First-principles data

Q: What does MACE-MPA-0+D3(BJ) (machine-learned potential) give for Li2TeBr6 (space group R-3)?
A: The conventional cell volume (hexagonal axes) is 738.7 Å³ and the number of atoms in the cell is 27.

Q: What does r2SCAN give for Na5CaGeSb (space group P-6m2)?
A: The conventional cell volume is 227.6 Å³ and the number of atoms in the cell is 8.